DFT results

We ran r2SCAN+U on RhFeCoO₄ (space group P4₁22, No. 91) and found that its electron mass (along c) is 14 m_e.